Simulation summary

Q: What does r²SCAN+rVV10 give for Cs2NaLaBr6 (I4/m)?
A: The conventional cell volume (Z = 2) is 746.6 Å³.

Task: estimate the r²SCAN+D3(BJ) result for AsOFCl2 (P21/c).
Answer: unit cell volume 445.2 Å³ and number of atoms in the cell 20

Q: What does r2SCAN give for Ag5(PO4)F2 (Amm2)?
A: The unit cell volume is 332.9 Å³ and the number of formula units Z is 2.

Task: estimate the LDA result for Sr2HfMoO6 (Fm-3m).
Answer: unit cell volume (40 atoms) 509.0 Å³